Simulation summary

When rhombohedral RbNpF6 (space group R-3) is calculated with r2SCAN, the volume of the unit cell (hexagonal axes, 24 atoms) is 412.3 Å³.
When rhombohedral Bi2PoSe2 (space group R-3m) is calculated with HSE06+D3, the unit cell volume (hexagonal axes, Z = 3) is 443.4 Å³.
We ran SCAN on NaCl-type thorium mononitride and found that its unit cell volume (Z = 4) is 137.4 Å³.
We ran MACE-MPA-0+D3(BJ) (machine-learned potential) on Sc2O3 (space group R-3) and found that its volume of the conventional unit cell (hexagonal axes, 30 atoms) is 370.3 Å³.